Calculated properties

## LuAgTe2 (P3m1)
DFT-r2SCAN results
volume of the conventional unit cell: 124.2 Å³
number of atoms in the cell: 4
volume per atom: 31.06 Å³

## CsKRbLaI6 (R3)
SevenNet-0 (machine-learned potential) results
volume of the conventional unit cell (hexagonal axes): 1741 Å³
number of atoms in the cell: 30

## Pt2CuAl (I4/mmm)
DFT-PBEsol results
volume of the conventional unit cell (8 atoms): 108.9 Å³
volume per atom: 13.62 Å³

## SnZrO3 (R3m)
DFT-PBEsol results
volume of the conventional unit cell (hexagonal axes): 216.8 Å³
number of formula units Z: 3

## LaPtCu2 (R3m)
DFT-HSE06 results
volume of the conventional unit cell (hexagonal axes, 12 atoms): 237.5 Å³

## La4Co3 (R-3m)
DFT-r2SCAN results
volume of the conventional unit cell (hexagonal axes, 21 atoms): 526.9 Å³

## Sr3HfFe2O9 (P-3m1)
DFT-PBEsol results
volume of the conventional unit cell (15 atoms): 177.1 Å³

## Co2ZrSi2 (I4/mmm)
PET-OMAD-S (machine-learned potential) results
volume of the conventional unit cell (Z = 2): 131.4 Å³